Q: What does PBEsol+SOC give for Cs2Pd2CoS4 (space group Fmmm)?
A: The net moment is 0.1 μB per atom.

Task: estimate the r²SCAN result for Ta$_3$P (space group I$\bar{4}$).
Answer: net moment 0.0 μB per atom